Simulation summary

Within r²SCAN with HSE06 band edges, the V_Ba defect in tetragonal double perovskite Ba2YTaO6 (under the most favorable growth conditions for the defect) (remark: further charges may be stable) is found to have a defect formation energy E^f for a mid-gap Fermi level of 0.14 eV.

Within r²SCAN with HSE06 band edges, the H_i defect in Sr4Cu2O7 in P2_1/c, #14 (host decomposition products as atomic reservoirs) is found to have a defect formation energy E^f for a mid-gap Fermi level of 0.56 eV.

The Ge_As defect in IrAs3 in Im-3, #204 (under the most favorable growth conditions for the defect) was studied in r²SCAN with HSE06 band edges (remark: Its formation energy is below zero at every Fermi level, so either the crystal takes up this defect in bulk, or a competing phase that would limit it isn't listed), where its defect formation energy E^f for a mid-gap Fermi level equals -0.59 eV.

The H_i defect in CaMgGe in Pnma, #62 (under the most favorable growth conditions for the defect) was studied in r²SCAN with HSE06 band edges, where its defect formation energy E^f for a mid-gap Fermi level equals 0.73 eV.

The V_Al defect in InAl3Sb4 in P-43m, #215 (under the most favorable growth conditions for the defect) was studied in r²SCAN+rVV10 with HSE06 band edges (remark: further charges may be stable), where its defect formation energy E^f for a mid-gap Fermi level equals 2.04 eV.

The S_P defect in MoFe2P12 in Pbcn, #60 (8d (0.2, 0.03, 0.5), at the defect's most favourable chemical potentials) was studied in r²SCAN with HSE06 band edges (remark: further charges may be stable), where its defect formation energy E^f for a mid-gap Fermi level equals 0.59 eV.

Within r²SCAN with HSE06 band edges, the V_N defect in Mg8B5N10I in Imma, #74 (lattice site 16j, frac. coords. 0.14 0.04 0.65, grown under conditions where the defect forms most readily) (remark: further charges may be stable) is found to have a defect formation energy E^f for a mid-gap Fermi level of 1.04 eV.

Within r²SCAN with HSE06 band edges, the F_O defect in NaCaSiO3(OH) in P2_1, #4 (Wyck. 2a, frac. coords. 0.18 0.0 0.8, most defect-favoring growth limit) is found to have a defect formation energy E^f for a mid-gap Fermi level of 1.56 eV.

F on O's site in C7H14N2O4 in P-1 (site 2i at 0.37 0.53 0.31, in equilibrium with the phases into which the crystal would decompose) was studied in r²SCAN+rVV10 with HSE06 band edges, where its defect formation energy E^f for a mid-gap Fermi level equals 1.02 eV.

The Ta_Ti defect in 1T-TiS2 in P-3m1, #164 (under the most favorable growth conditions for the defect) was studied in r²SCAN+rVV10 with HSE06 band edges, where its defect formation energy E^f for a mid-gap Fermi level equals -0.09 eV.

The V_Bi defect in Bi4SnTe7 in P-3m1, #164 (2d position, fractional coordinates 1/3, 2/3, 0.16, growth conditions that best promote this defect) was studied in r²SCAN+rVV10 with HSE06 band edges, where its defect formation energy E^f for a mid-gap Fermi level equals 0.28 eV.

Cl on Se's site in BiSiSe3 in R-3 (in the growth that favours it most) was studied in r²SCAN+rVV10 with HSE06 band edges, where its defect formation energy E^f for a mid-gap Fermi level equals 0.81 eV.

Al on Ca's site in Ca3AlN3 in P21/c (site 4e at 0.35 0.72 0.8, in the growth that favours it most) was studied in r²SCAN with HSE06 band edges (remark: further charges may be stable), where its defect formation energy E^f for a mid-gap Fermi level equals 1.37 eV.

Within r²SCAN with HSE06 band edges, the Li_Zn defect in MgZn3Se4 in P-43m, #215 (under the most favorable growth conditions for the defect) (remark: further charges may be stable) is found to have a defect formation energy E^f for a mid-gap Fermi level of 0.07 eV.

Within r²SCAN with HSE06 band edges, the Al_Zn defect in MgZn2S3 in Imm2, #44 (under the most favorable growth conditions for the defect) is found to have a defect formation energy E^f for a mid-gap Fermi level of -0.43 eV.

The Mg_Al defect in AuAlTe2 in Ibam, #72 (under the most favorable growth conditions for the defect) was studied in r²SCAN+rVV10 with HSE06 band edges, where its defect formation energy E^f for a mid-gap Fermi level equals 0.61 eV.

F on O's site in MgSeO3 in Pnma (site 8d at 0.18 0.08 0.36, in the growth that favours it most) was studied in r²SCAN with HSE06 band edges, where its defect formation energy E^f for a mid-gap Fermi level equals 1.83 eV.

The F_S defect in ZnGa4As4S in R3m, #160 (under the most favorable growth conditions for the defect) was studied in r²SCAN with HSE06 band edges (remark: further charges may be stable), where its defect formation energy E^f for a mid-gap Fermi level equals 1.26 eV.

Within r²SCAN with HSE06 band edges, the V_O defect in ZnInGaO4 in Cmcm, #63 (8g (0.24, 0.51, 0.25), in the defect's most favourable growth limit) is found to have a defect formation energy E^f for a mid-gap Fermi level of 0.22 eV.

Within r²SCAN+rVV10 with HSE06 band edges, the V_S defect in Ba3TiS5 in I4/mcm, #140 (4c site (0, 0, 0), most favorable growth conditions for this defect) (remark: further charges may be stable) is found to have a defect formation energy E^f for a mid-gap Fermi level of 0.01 eV.

Within r²SCAN with HSE06 band edges, Y on Sc's site in Y3ScO6 in Ia-3 (in the growth that favours it most) (remark: Its formation energy is below zero at every Fermi level, so either the crystal takes up this defect in bulk, or a competing phase that would limit it isn't listed) is found to have a defect formation energy E^f for a mid-gap Fermi level of -0.25 eV.

P vacancy in CoP2 in P21/c (site 4e at 0.34 0.63 0.13, in the growth that favours it most) was studied in r²SCAN with HSE06 band edges, where its defect formation energy E^f for a mid-gap Fermi level equals 2.48 eV.

The Y_Sr defect in Sr2Sn in Pnma, #62 (4c site (0.15, 0.25, 0.57), most favorable growth conditions for this defect) was studied in r²SCAN with HSE06 band edges, where its defect formation energy E^f for a mid-gap Fermi level equals 0.03 eV.

The Sn_In defect in LaInGeS4 in P2_1, #4 (under the most favorable growth conditions for the defect) was studied in r²SCAN+rVV10 with HSE06 band edges, where its defect formation energy E^f for a mid-gap Fermi level equals 0.03 eV.

Within r²SCAN with HSE06 band edges, the Li_Zn defect in ZnBe2S3 in Fdd2, #43 (under the most favorable growth conditions for the defect) (remark: further charges may be stable) is found to have a defect formation energy E^f for a mid-gap Fermi level of -0.25 eV.

Within r²SCAN with HSE06 band edges, the P_Si defect in wurtzite-derived BeSiN2 (under the most favorable growth conditions for the defect) (remark: further charges may be stable) is found to have a defect formation energy E^f for a mid-gap Fermi level of 0.34 eV.

Within r²SCAN with HSE06 band edges, the H_i defect in MgZn2(AsO4)2 in P2_1/c, #14 (under the most favorable growth conditions for the defect) is found to have a defect formation energy E^f for a mid-gap Fermi level of 0.38 eV.

Within r²SCAN+rVV10 with HSE06 band edges, the V_In defect in Cu2In2Te3S in C2, #5 (under the most favorable growth conditions for the defect) is found to have a defect formation energy E^f for a mid-gap Fermi level of 1.55 eV.

Within r²SCAN with HSE06 band edges, La on Ba's site in α-BaZn2As2 in Pnma (in the growth that favours it most) (remark: further charges may be stable) is found to have a defect formation energy E^f for a mid-gap Fermi level of 0.36 eV.

The Si_i defect in 2H-MoS2 (under the most favorable growth conditions for the defect) was studied in r²SCAN+rVV10 with HSE06 band edges, where its defect formation energy E^f for a mid-gap Fermi level equals 3.43 eV.

Within r²SCAN with HSE06 band edges, the F_S defect in stannite-type CuZn2GaS4 (under the most favorable growth conditions for the defect) is found to have a defect formation energy E^f for a mid-gap Fermi level of 1.58 eV.

F on Te's site in hexagonal GaTe in P63/mmc (in the growth that favours it most) was studied in r²SCAN+rVV10 with HSE06 band edges, where its defect formation energy E^f for a mid-gap Fermi level equals 1.58 eV.